Ba3LaTi4O12 [P4/mmm, tetragonal] by r2SCAN+U => formation energy relative to the convex hull 2 meV atom⁻¹, DOS at EF 0.15 per eV per atom, band-structure Sommerfeld coefficient γ_band 7.0 mJ/(mol K²), density 6.14 g/cm^3
Ag5Au2 [C2/c] by r²SCAN => formation energy relative to the convex hull 10 meV atom⁻¹, cohesive energy Ec 3.08 eV per atom, DOS at EF 0.27 per eV per atom, band-structure Sommerfeld coefficient γ_band 4.48 mJ/(mol K²), density 12.74 g/cm^3, ΔEf with SOC -0.050 eV per atom
Mg2In2Se4S [P-3m1] by r2SCAN+rVV10 => S_vib(50 K) 48.6 J/(mol K), S_vib(100 K) 124.2 J/(mol K), S_vib(200 K) 245.7 J/(mol K), S_vib(298 K) 328.5 J/(mol K), S_vib(600 K) 480.6 J/(mol K), S_vib(1000 K) 594.0 J/(mol K)
copper(II) oxide (CuO) [P4_2/mmc, tetragonal] by PET-OMAD-S (machine-learned potential) => lowest ω_opt(Γ) (< 0 if imaginary) 162.6 cm⁻¹, orientation-averaged linear thermal expansion coefficient αL(300 K) 5.773 10⁻⁶/K, Grüneisen coefficient at a temperature of 300 K 0.753, heat capacity at 300 K under constant pressure 41.22 J/(mol K), third-law entropy at 298.15 K 46.90 J/(mol K) [experimental value: CuO (C2/c): linear thermal expansion coefficient 9.3 10⁻⁶/K (293 to 873 K), heat capacity 42.3 J/(mol K) (298 K), standard entropy 42.6 J/(mol K) (298 K)]
PdCuAu4 [C2/m] by r²SCAN => formation energy relative to the convex hull 43 meV atom⁻¹, cohesive energy Ec 3.65 eV per atom, DOS at EF 0.27 per eV per atom, band-structure Sommerfeld coefficient γ_band 3.84 mJ/(mol K²), density 16.26 g/cm^3, ΔEf with SOC -0.048 eV per atom
La2NiGaC [P4/mmm, tetragonal] by PBEsol+DMFT => Sommerfeld coefficient γ 11.480 mJ/(mol K²)
Ti3NbCo8Al4 [Pm-3m, cubic] by PBEsol+DMFT => Sommerfeld coefficient γ 88.00 mJ/(mol K²)
(010) Fe2Co2Al7 surface [C2/m, monoclinic], 3.7 Å thick by PBEsol+DMFT => Sommerfeld coefficient γ 71.83 mJ/(mol K²)
Ba2NiFe10Sn2O22 [P-3m1] by r2SCAN+U => S_vib(50 K) 41 J/(mol K), S_vib(100 K) 163 J/(mol K), S_vib(200 K) 451 J/(mol K), S_vib(298 K) 710 J/(mol K), S_vib(600 K) 1269 J/(mol K), S_vib(1000 K) 1720 J/(mol K)
β-molybdenum monoboride (MoB), +0.8% isotropic strain within the (001) plane by PBEsol+DMFT => Sommerfeld coefficient γ 2.428 mJ/(mol K²) [experimental value: unstrained MoB (phase not stated): Sommerfeld coefficient 2.32 mJ/(mol K²)]
YCu2Se3 [C2/m, monoclinic] by r²SCAN => formation energy relative to the convex hull 90 meV atom⁻¹, cohesive energy Ec 4.19 eV per atom, DOS at EF 0.63 per eV per atom, band-structure Sommerfeld coefficient γ_band 8.94 mJ/(mol K²), density 5.45 g/cm^3
ScMg5 [Cmmm, orthorhombic] by r²SCAN => formation energy relative to the convex hull 9 meV atom⁻¹, cohesive energy Ec 2.11 eV per atom, DOS at EF 0.58 per eV per atom, band-structure Sommerfeld coefficient γ_band 8.22 mJ/(mol K²), density 2.02 g/cm^3
Ti4As3 [I-43d, cubic] by r²SCAN => formation energy relative to the convex hull 39 meV atom⁻¹, cohesive energy Ec 4.90 eV per atom, DOS at EF 0.84 per eV per atom, band-structure Sommerfeld coefficient γ_band 13.79 mJ/(mol K²), density 6.15 g/cm^3
BiMnSe3 [P21/m] by r2SCAN+rVV10 => formation energy relative to the convex hull 62 meV atom⁻¹, cohesive energy Ec 3.37 eV per atom, DOS at EF 0.34 per eV per atom, band-structure Sommerfeld coefficient γ_band 3.95 mJ/(mol K²), density 6.58 g/cm^3, ΔEf with SOC -0.501 eV per atom
MnNi3S4 [P-43m, cubic], in the unit cell of ZnNi3S4 by PBEsol+DMFT => Sommerfeld coefficient γ 10.048 mJ/(mol K²)
Ru2Si [Cm, monoclinic] by r²SCAN => formation energy relative to the convex hull 94 meV atom⁻¹, cohesive energy Ec 6.10 eV per atom, DOS at EF 0.65 per eV per atom, band-structure Sommerfeld coefficient γ_band 4.56 mJ/(mol K²), density 9.63 g/cm^3 [experimental value: Ru2Si (orthorhombic, Pnma): density 9.75 g/cm³]
Cu3NbS2Te2 [Cmm2, orthorhombic] by PBEsol => lowest ω_opt(Γ) (< 0 if imaginary) 67.98 cm⁻¹, orientation-averaged linear thermal expansion coefficient αL(300 K) 11.63 10⁻⁶/K, Grüneisen coefficient at a temperature of 300 K 0.846, heat capacity at 300 K under constant pressure 186.80 J/(mol K), third-law entropy at 298.15 K 272.16 J/(mol K)
Nb4W2CoPt [R-3m, rhombohedral] by PBEsol+DMFT => Sommerfeld coefficient γ 43.080 mJ/(mol K²)
SrCuInTe3 [P2_1/m, monoclinic] by r2SCAN+rVV10 => S_vib(50 K) 49.8 J/(mol K), S_vib(100 K) 122.4 J/(mol K), S_vib(200 K) 216.0 J/(mol K), S_vib(298 K) 274.2 J/(mol K), S_vib(600 K) 377.4 J/(mol K), S_vib(1000 K) 453.6 J/(mol K)
ThPdBeSi2 [I-4m2, tetragonal] by r²SCAN => formation energy relative to the convex hull 11 meV atom⁻¹, cohesive energy Ec 5.34 eV per atom, DOS at EF 0.22 per eV per atom, band-structure Sommerfeld coefficient γ_band 2.65 mJ/(mol K²), density 8.00 g/cm^3, ΔEf with SOC -0.699 eV per atom
TiMnCoSn [F-43m, cubic] by r²SCAN => S_vib(50 K) 16.4 J/(mol K), S_vib(100 K) 49.2 J/(mol K), S_vib(200 K) 103.6 J/(mol K), S_vib(298 K) 140.4 J/(mol K), S_vib(600 K) 208.0 J/(mol K), S_vib(1000 K) 258.8 J/(mol K)
K3Ce3InSe8 [R-3m] by r2SCAN+rVV10 => formation energy relative to the convex hull 60 meV atom⁻¹, cohesive energy Ec 4.37 eV per atom, DOS at EF 0.95 per eV per atom, band-structure Sommerfeld coefficient γ_band 33.5 mJ/(mol K²), density 4.50 g/cm^3
Sr6Au5P [Immm, orthorhombic] by r²SCAN => formation energy relative to the convex hull 67 meV atom⁻¹, cohesive energy Ec 3.45 eV per atom, DOS at EF 0.47 per eV per atom, band-structure Sommerfeld coefficient γ_band 13.4 mJ/(mol K²), density 7.81 g/cm^3, ΔEf with SOC -0.839 eV per atom
V2Ga [I4/mmm, tetragonal] by PBEsol => lowest ω_opt(Γ) (< 0 if imaginary) 216.5 cm⁻¹, orientation-averaged linear thermal expansion coefficient αL(300 K) 8.062 10⁻⁶/K, Grüneisen coefficient at a temperature of 300 K 1.451, heat capacity at 300 K under constant pressure 70.74 J/(mol K), third-law entropy at 298.15 K 81.12 J/(mol K)
FeRh3 [Cmmm, orthorhombic] by r²SCAN => formation energy relative to the convex hull 26 meV atom⁻¹, cohesive energy Ec 5.34 eV per atom, DOS at EF 0.93 per eV per atom, band-structure Sommerfeld coefficient γ_band 8.80 mJ/(mol K²), density 11.25 g/cm^3
BaSrZnN2 [I4mm, tetragonal] by r²SCAN => constant-volume heat capacity (Cv, 50 K) 38.0 J/(mol K), constant-volume heat capacity (Cv, 100 K) 73.0 J/(mol K), constant-volume heat capacity (Cv, 200 K) 99.0 J/(mol K), constant-volume heat capacity (Cv, 298 K) 109.5 J/(mol K), constant-volume heat capacity (Cv, 600 K) 120.0 J/(mol K), constant-volume heat capacity (Cv, 1000 K) 123.0 J/(mol K)
EuNi12B6 [R-3m, rhombohedral] by r²SCAN => formation energy relative to the convex hull 0.0 meV atom⁻¹, cohesive energy Ec 5.38 eV per atom, DOS at EF 0.54 per eV per atom, band-structure Sommerfeld coefficient γ_band 24.3 mJ/(mol K²), density 8.03 g/cm^3 [experimental value: density 7.84 g/cm³ (SrNi12B6 type, calculated from unit cell, X-ray diffraction)]
Pd4NiPt4 [I4/mmm, tetragonal] by PBEsol+DMFT => Sommerfeld coefficient γ 50.463 mJ/(mol K²)
Y2Cu3Al9 [C2/c, monoclinic] by r²SCAN => formation energy relative to the convex hull 90 meV atom⁻¹, cohesive energy Ec 4.04 eV per atom, DOS at EF 0.34 per eV per atom, band-structure Sommerfeld coefficient γ_band 11.2 mJ/(mol K²), density 4.34 g/cm^3
Lu6Ni2Sn [Immm, orthorhombic] by r²SCAN => formation energy relative to the convex hull 21 meV atom⁻¹, cohesive energy Ec 4.71 eV per atom, DOS at EF 0.65 per eV per atom, band-structure Sommerfeld coefficient γ_band 13.68 mJ/(mol K²), density 10.17 g/cm^3, ΔEf with SOC -0.433 eV per atom
CoSn4 [Ccce, orthorhombic], in the unit cell of AuSn4 by PBEsol+DMFT => Sommerfeld coefficient γ 8.300 mJ/(mol K²)
BaNiGa3 [I4mm] by PBEsol+DMFT => Sommerfeld coefficient γ 7.750 mJ/(mol K²)